Simulation summary

Li14MgO8 (space group F-43m, cubic) was studied in r2SCAN, where its unit-cell volume (Z = 4) equals 792.1 Å³.
Ba2IrAuCd4 (space group Amm2, orthorhombic) was studied in SevenNet-l3i5 (machine-learned potential), where its unit-cell volume equals 452.0 Å³, its number of atoms in the cell equals 16 and its volume per atom equals 28.25 Å³.
Zn4CdS2Te3 (space group Cm, monoclinic) was studied in Stillinger-Weber (force field), where its unit-cell volume (20 atoms) equals 516.2 Å³.
BaCaTiSe4 (space group P21/m) was studied in PBEsol, where its unit-cell volume (Z = 2) equals 392.2 Å³ and its volume per atom equals 28.02 Å³.
CuZnO2 (space group P-6m2, hexagonal) was studied in r2SCAN (remark: doubtful), where its unit-cell volume (4 atoms) equals 44.09 Å³.
HfTiPd2W2 (space group Imm2, orthorhombic) was studied in PBEsol, where its unit-cell volume equals 200.7 Å³ and its number of formula units Z equals 2.
Within RPBE, cubic CoGe is found to have a unit-cell volume (8 atoms) of 102.6 Å³.
Ti2Ni4P3 (space group Pnma) was studied in r²SCAN+rVV10, where its unit-cell volume equals 428.4 Å³, its number of atoms in the cell equals 36 and its volume per atom equals 11.90 Å³.
Within PET-MAD-S 1.6 (machine-learned potential), TaVS5 (space group Cmmm, orthorhombic) is found to have a unit-cell volume (Z = 4) of 885.5 Å³ and a volume per atom of 31.62 Å³.
Within MACE-MPA-0 (machine-learned potential), Mn (space group Im-3m, cubic) is found to have a unit-cell volume of 21.98 Å³ and a number of atoms in the cell of 2.
LaYCo2Ru2 (space group Imm2, orthorhombic) was studied in PBEsol, where its unit-cell volume equals 197.5 Å³ and its number of formula units Z equals 2.
Within PBEsol, rhombohedral KNbO3 is found to have a unit-cell volume (hexagonal axes, Z = 3) of 192.5 Å³ and a volume per atom of 12.83 Å³.
ZrTaC2 (space group P4/mmm, tetragonal) was studied in PBE, where its unit-cell volume (4 atoms) equals 48.19 Å³.
AlBNP (space group P3m1, trigonal) was studied in rev-vdW-DF2, where its unit-cell volume equals 52.72 Å³ and its number of formula units Z equals 1.
Rb2NaYCl6 (space group Fm-3m, cubic) was studied in r2SCAN, where its unit-cell volume (40 atoms) equals 1197 Å³.
La4As3Sb (space group Cmmm) was studied in PBEsol, where its unit-cell volume (16 atoms) equals 475.9 Å³.
Within r2SCAN, β-MgPd3 (space group Pm-3m, cubic) is found to have a unit-cell volume (4 atoms) of 60.76 Å³.
Within r2SCAN, Cs6BiSbTe6 (space group R3m) is found to have a unit-cell volume (hexagonal axes, Z = 3) of 2066 Å³.
Sb2Se (space group C2/m, monoclinic) was studied in r²SCAN+rVV10, where its unit-cell volume equals 328.6 Å³ and its number of atoms in the cell equals 12.
KBe2BO3H2 (space group R32, rhombohedral) was studied in SevenNet-l3i5 (machine-learned potential), where its unit-cell volume (hexagonal axes) equals 331.9 Å³, its number of formula units Z equals 3 and its volume per atom equals 12.29 Å³.
Within PBE, ZrFeC4 (space group I4/mmm, tetragonal) is found to have a unit-cell volume of 430.6 Å³ and a number of formula units Z of 8.
Within LDA, Zr3CuZn2 (space group P4mm, tetragonal) (remark: doubtful: it relaxed to a cell whose proportions differ from the given one's by over 8%) is found to have a unit-cell volume of 100.5 Å³ and a number of atoms in the cell of 6.
Ra2YMoO6 (space group Fm-3m, cubic) was studied in r²SCAN+rVV10, where its unit-cell volume equals 602.5 Å³ and its number of formula units Z equals 4.
B4NP2As (space group Pmm2) was studied in HSE06+D3(BJ), where its unit-cell volume equals 111.7 Å³, its number of formula units Z equals 1 and its volume per atom equals 13.97 Å³.
Within MACE-MPA-0 (machine-learned potential), La2Ni2AsSb (space group Amm2) is found to have a unit-cell volume of 267.6 Å³, a number of formula units Z of 2 and a volume per atom of 22.30 Å³.
SmB6O8[B(OH)3](OH)5 (space group P-1, triclinic) was studied in r²SCAN+rVV10, where its unit-cell volume (Z = 2) equals 570.2 Å³ and its volume per atom equals 8.910 Å³.
TiSiGe (space group Amm2, orthorhombic) was studied in CHGNet 0.3.0 (machine-learned potential), where its unit-cell volume equals 181.9 Å³ and its number of atoms in the cell equals 12.
B2 CoAl (space group Pm-3m, cubic) was studied in PBE, where its unit-cell volume (2 atoms) equals 23.19 Å³ and its volume per atom equals 11.60 Å³.
Ba3SSe2 (space group C2/c, monoclinic) was studied in PET-OMAD-S (machine-learned potential), where its unit-cell volume equals 820.0 Å³ and its number of atoms in the cell equals 24.
TaPd2 (space group I4/mmm) was studied in PET-MAD-S 1.6 (machine-learned potential), where its unit-cell volume equals 94.54 Å³ and its number of atoms in the cell equals 6.
Within r2SCAN, Mn4Cu2Au2N (space group I4/mmm, tetragonal) is found to have a unit-cell volume (Z = 2) of 244.6 Å³ and a volume per atom of 13.59 Å³.
Hf6Si2P (space group P-62m) was studied in PET-OMat-S (machine-learned potential), where its unit-cell volume equals 167.3 Å³, its number of formula units Z equals 1 and its volume per atom equals 18.59 Å³.